{"compound": "TaNi2Cu", "space_group": "No. 119", "method": "SevenNet-l3i5 (machine-learned potential)", "G_VRH [GPa]": 45.75, "Hill-averaged Young's modulus [GPa]": 127.1, "C11 [GPa]": 215.7, "C12 [GPa]": 188.3, "C13 [GPa]": 160.2, "C33 [GPa]": 280.2}
{"compound": "TaIr2Ga", "space_group": "No. 123", "method": "PET-OMat-S (machine-learned potential)", "G_VRH [GPa]": 103.9, "Hill-averaged Young's modulus [GPa]": 272.6, "C11 [GPa]": 408.3, "C12 [GPa]": 154.2, "C13 [GPa]": 167.7, "C33 [GPa]": 374.1}
{"compound": "CdHg3MgSe5", "space_group": "No. 20", "method": "MACE-MPA-0 (machine-learned potential)", "G_VRH [GPa]": 13.51, "Hill-averaged Young's modulus [GPa]": 36.32, "maximum zone-centre phonon frequency ω_max of the modelled cell [1/cm]": 256.2, "relative energy vs. Imm2 ordering [meV per atom]": 1.486, "Poisson's ratio (Voigt–Reuss–Hill average)": 0.344, "vL (polycrystal) [km/s]": 3.018}
{"compound": "Hf2Ta2V3C7", "space_group": "No. 166", "method": "PET-OMat-S (machine-learned potential)", "G_VRH [GPa]": 179.2, "Hill-averaged Young's modulus [GPa]": 440.6, "C11 [GPa]": 510.0, "C12 [GPa]": 149.1, "C13 [GPa]": 162.8, "C33 [GPa]": 475.0}
{"compound": "Hf2Zr2C", "space_group": "No. 123", "system": "1/1 SL", "method": "PET-OMAD-S (machine-learned potential)", "G_VRH [GPa]": 61.08, "Hill-averaged Young's modulus [GPa]": 158.1, "maximum zone-centre phonon frequency ω_max of the modelled cell [1/cm]": 571.5, "Poisson's ratio (Voigt–Reuss–Hill average)": 0.294, "vL (polycrystal) [km/s]": 4.632, "isotropic aggregate VS [km/s]": 2.502}
{"compound": "Sn3Si4C3", "space_group": "No. 8", "method": "PET-MAD-S 1.6 (machine-learned potential)", "G_VRH [GPa]": 61.63, "Hill-averaged Young's modulus [GPa]": 156.2, "Poisson's ratio (Voigt–Reuss–Hill average)": 0.268, "vL (polycrystal) [km/s]": 6.184, "isotropic aggregate VS [km/s]": 3.483, "Debye temperature from elastic constants [K]": 453.2}
{"compound": "In2SSeTe", "space_group": "No. 8", "method": "PBEsol", "G_VRH [GPa]": 11.63, "Hill-averaged Young's modulus [GPa]": 29.76, "Poisson's ratio (Voigt–Reuss–Hill average)": 0.279, "vL (polycrystal) [km/s]": 2.705, "isotropic aggregate VS [km/s]": 1.497}
{"compound": "BeMg3Se2Te2", "space_group": "No. 25", "method": "r2SCAN", "G_VRH [GPa]": 18.98, "Hill-averaged Young's modulus [GPa]": 50.37, "Poisson's ratio (Voigt–Reuss–Hill average)": 0.327, "vL (polycrystal) [km/s]": 4.411, "isotropic aggregate VS [km/s]": 2.237}
{"compound": "LaHTe2", "space_group": "No. 11", "method": "SevenNet-0 (machine-learned potential)", "remark": "doubtful: it relaxed to a cell whose proportions differ from the given one's by over 8%", "G_VRH [GPa]": 9.17, "Hill-averaged Young's modulus [GPa]": 24.77, "Poisson's ratio (Voigt–Reuss–Hill average)": 0.352, "vL (polycrystal) [km/s]": 2.774, "isotropic aggregate VS [km/s]": 1.327, "Debye temperature from elastic constants [K]": 140.7}
{"compound": "NbSiC2", "space_group": "P63mc", "method": "PET-OMAD-S (machine-learned potential)", "G_VRH [GPa]": 77.75, "Hill-averaged Young's modulus [GPa]": 205.6, "C11 [GPa]": 326.0, "C12 [GPa]": 100.1, "C13 [GPa]": 137.6, "C33 [GPa]": 334.7}
{"compound": "K3RbMg4Bi4", "space_group": "No. 107", "method": "PBEsol", "G_VRH [GPa]": 13.00, "Hill-averaged Young's modulus [GPa]": 32.31, "maximum zone-centre phonon frequency ω_max of the modelled cell [1/cm]": 247.2, "RbMgBi–KMgBi mixing energy (P4/nmm endmembers as reference) [meV per atom]": 1.371, "Poisson's ratio (Voigt–Reuss–Hill average)": 0.242, "vL (polycrystal) [km/s]": 2.858}